Computed values

We ran MACE-MPA-0 (machine-learned potential) on tetragonal Sr₂CuNiO₃Se in P4/nmm, no. 129 and found that its volume of the unit cell (16 atoms) is 262.2 Å³ and its volume per atom is 16.39 Å³.
When In2BP3 in I-4m2 is calculated with PBEsol, the volume of the unit cell is 240.2 Å³ and the number of atoms in the cell is 12.